formula & space group & functional & cohesive energy in the random-phase approximation [eV/atom] & RPA formation energy [eV/atom] \\
\hline
magnesium nickel phosphide MgNi$_{3}$P$_{2}$ & No. 38 & the RPA on formation and cohesion (on r2SCAN's orbitals) & 3.94 & -0.47 \\
nickel silicide Ni$_{5}$Si & No. 65 & the RPA on formation and cohesion (on r2SCAN's orbitals) & 4.52 & -0.226 \\